Crystal; Space group; System; Functional; Remark; Result
ordered In0.5Al0.5N; #33; -; r²SCAN+rVV10; -; "maximum acousto-optic figure of merit M2 for longitudinal waves 2.82 10⁻¹⁵ s³/kg; maximum Brillouin figure of merit n⁷p²/(ρv) 155 10⁻⁹ m² s/kg; mean refractive index change per unit pressure -4.72 10⁻³ per GPa; maximum stress-optic constant C 3.58 per TPa"
Y4Mg3O9(01-12) surface; #155; -; r2SCAN meta-GGA; perhaps lowered by a distortion; surface energy per unit area 1.07 J/m2
Ac2TiN3H; #71; -; r2SCAN meta-GGA; -; "Bader volume averaged over Ac sites 21.8 Å3; Bader volume averaged over Ti sites 8.0 Å3; Bader volume averaged over N sites 15.3 Å3; Bader volume averaged over H sites 7.1 Å3"
Cs2CrH5; P4/mmm; -; r²SCAN shifted to the HSE06 gap; -; "direct-transition absorption onset at α = 1 × 10⁴ cm⁻¹ 3.92 eV; theoretical absorption onset relative to the band gap 0.37 eV; direct-transition absorption onset at α = 10 × 10⁴ cm⁻¹ 4.95 eV; 589 nm absorption coefficient due to k-conserving transitions 0.00 per μm; ideal solar cell efficiency η (thickness L = 0.5 μm, direct absorption) 0.1 %"
Ca4GeN4; #14; -; r2SCAN meta-GGA; -; "n(Ge 4s) per atom summed over filled states 1.0; centroid of the occupied Ge 4s PDOS (E_VBM = 0) -9.74 eV; n(Ge 4p) per atom summed over filled states 1.3; centroid of the occupied Ge 4p PDOS (E_VBM = 0) -3.01 eV; n(N 2p) per atom summed over filled states 4.7; centroid of the occupied N 2p PDOS (E_VBM = 0) -1.33 eV"
CsPaSe3; #194; -; HSEsol; -; theoretical Eg 1.46 eV
CaBiTaO5; #61; -; HSE06 hybrid DFT; -; "theoretical minimum vertical gap between the valence and conduction bands 4.36 eV; bandgap calculated with spin–orbit coupling (SOC) 4.03 eV; theoretical direct gap Eg,dir with spin-orbit coupling included 4.04 eV"
AgMoO2(PO4); P21/c; Sr on Ag's site, site 4e at 0.08 0.21 0.13; r²SCAN with HSE06 band edges; further charges may be stable; "(0/1+) level relative to the valence band maximum 2.43 eV; (0/1+) level's depth below the conduction band minimum 0.93 eV"
antifluorite K2O; Fm-3m; -; r2SCAN meta-GGA; -; "B/G 2.19; speed of longitudinal sound waves 4.64 km s⁻¹; speed of sound (transverse waves) 2.47 km s⁻¹; Debye-averaged speed of sound 2.76 km s⁻¹; θD 296 K; minimum phonon thermal conductivity 0.69 W/mK"
GeIrTe; #14; holes; HSE06+SOC; -; "peak relaxation-time-normalized power factor at 300 K 18 ×10¹⁰ W/(m K² s); peak relaxation-time-normalized power factor at 600 K 50 ×10¹⁰ W/(m K² s); peak relaxation-time-normalized power factor at 900 K 79 ×10¹⁰ W/(m K² s)"
Nb2O3; #148; -; r²SCAN+SOC; The undoped crystal's own electrons and holes change the coefficient by 10 μV/K or more up to 10¹⁸ per cm³ at 300 K, up to 10²⁰ at 600 K and up to 10²⁰ at 900 K, and the second set's often at heavier doping and lower temperature too. Those values hang on the gap, and on giving electrons and holes the same relaxation time. r2SCAN usually makes a gap too narrow. HSE06 gives these bands a gap of 0.49 eV; "intrinsic Saa(300 K) 287 uV/K; intrinsic Saa(600 K) 176 uV/K; intrinsic Saa(900 K) 123 uV/K; Seebeck coefficient along c at zero doping and T = 300 K 278 uV/K; Seebeck coefficient along c at zero doping and T = 600 K 191 uV/K; Seebeck coefficient along c at zero doping and T = 900 K 161 uV/K"
K2PdAs2; Cmcm; -; r²SCAN+rVV10; -; "K root mean square displacement (1D RMSD) at 298 K 0.161 Å; Pd root mean square displacement (1D RMSD) at 298 K 0.129 Å; As root mean square displacement (1D RMSD) at 298 K 0.134 Å"
V2MoPt; P4/mmm; -; r2SCAN meta-GGA; -; "Mo quadrupolar coupling magnitude 2.43 MHz; highest zero-field quadrupole resonance frequency of the Mo nuclei 0.730 MHz"
Sc2NbZn; P4/mmm; (110) surface, 8.7 Å film; HSE03; -; work function 3.80 eV
triclinic Ag2Mo2O7; -; -; r²SCAN+SOC; -; "valence-band spin splitting Δv 0.00 meV; valence-band spin-splitting constant 0.00 eV Å; spin-splitting energy ΔE (CB) 0.00 meV; conduction-band spin-splitting coefficient α 0.00 eV Å"
LuAgSi; #189; Ag 3d core-level photoemission, reference: silver, in space group 225; r2SCAN meta-GGA; -; "binding energy relative to the Fermi level 369.06 eV; XPS binding energy shift 0.76 eV; ΔBE (initial-state contribution) 0.85 eV; final-state relaxation component of ΔBE -0.10 eV"